AgSn2Sb3 (#9)
functional: r2SCAN
electronic DOS in a window of about ±0.4 eV centered on the Fermi energy: 0.120 states/eV per atom

HfNbTi2O8 (#65)
functional: r2SCAN
electronic DOS in a window of about ±0.4 eV centered on the Fermi energy: 0.336 states/eV per atom
spin polarization ratio near the Fermi energy: 57.42 %
maximum atom-resolved spin moment: 0.305 Bohr magnetons